Computed values

Tl2Pb3ThTe6 in C2/m
functional: r2SCAN+rVV10
band centre from the valence band top (filled shells, Te 5p): -2.10 eV

Mo3Fe8Ru intermetallic in No. 156
functional: r²SCAN
energy of formation: 0.15 eV/atom

CuPS in No. 31
functional: GGA-PBEsol
energy of formation: -0.14 eV/atom

Pd3In in Pm-3m, -1.5% biaxial strain in the (111) plane
functional: HSE06
lowest optical phonon at the zone centre (negative if imaginary): 118.0 cm⁻¹

rubidium chromium iodide (Rb2CrI4) in No. 139
functional: r²SCAN
Curie temperature: 329 K
mean field temperature: 689 K
Curie Weiss temperature: 689 K
magnon bandwidth: 175 meV

BeAl2GeN4 in I-42m, temperature: 300
functional: Boltzmann equation in r2SCAN
mean lattice thermal conductivity at 300 K by the Boltzmann equation in r2SCAN: 86.71 W/(m K)
lattice thermal conductivity in r2SCAN at 300 K in the worst direction: 85.0 W/(m K)
ratio of the best direction's lattice thermal conductivity to the worst's at 300 K by the Boltzmann equation in r2SCAN: 1.02
mean width of the phonons, as a share of their frequency, at 300 K by the Boltzmann equation in r2SCAN: 0.25 %
share of the lattice thermal conductivity that is tunnelling between modes at 300 K by the Boltzmann equation in r2SCAN: 0.29 %

Bi2Cu2O2TeS in No. 99, (1 0 0) slab, BiCuOS-terminated, with BiCuOTe beneath, from the bulk band edges
functional: r²SCAN
surface electron affinity: 3.82 eV

Cs3RbNp2Te6 in C2/m
functional: r2SCAN+rVV10
sizes of spin moments (with spin-orbit coupling, Np): 3.09 μB

La2CoCuGa intermetallic in No. 11
functional: r²SCAN
density: 6.80 g/cm³

niobium germanide (Nb7Ge) in No. 139, -1.5% uniaxial strain along [110]
functional: r²SCAN
lattice constant a: 4.634 Å
lattice constant c: 13.12 Å
density: 8.521 g/cm³
mean distance to the nearest neighbour: 2.828 Å
shortest distance from Ge to its first shell of neighbours: 2.850 Å
longest distance from Ge to its first shell of neighbours: 2.850 Å

RbHoO2 in R-3m, at 600 K
functional: r²SCAN
lattice thermal conductivity: 3.8 W/(m K)
isotopically pure lattice thermal conductivity: 3.8 W/(m K)
lattice thermal conductivity in 100 nm grains: 3.2 W/(m K)
lattice thermal diffusivity: 1.6 mm²/s
isochoric heat capacity: 2.38 MJ/(m³ K)
heat capacity weighted anharmonic linewidth percent of frequency: 4.2

Zr6VSb2 in P-62m
functional: r²SCAN
electrons per atom (filled shells, Sb 5p): 3.7
band centre from the Fermi level (filled shells, Sb 5p): -3.62 eV

thallium uranium fluoride (Tl2UF7) in No. 15
functional: r2SCAN+U shifted to the HSE06 gap
onset of direct absorption at 1 per μm: 3.67 eV
calculated onset above band gap: 0.01 eV
onset of direct absorption at 10 per μm: 4.68 eV
direct absorption at 589 nm: 0.00 per μm
efficiency of an ideal solar cell 0.5 μm thick by direct absorption: 0.2 %

strontium calcium telluride (Sr2CaTe3) in No. 164
functional: r2SCAN with spin–orbit coupling
undoped Seebeck coefficient (900 K): -304 μV/K

In(NH3)F3 in Aem2
functional: r2SCAN+rVV10
volume: 10.6 Å³/atom

palladium silver arsenide (Pd3Ag2As2) in No. 12
functional: r²SCAN
reflectance (450 nm): 46 %
reflectance (550 nm): 53 %
reflectance (633 nm): 58 %
reflectance (650 nm): 59 %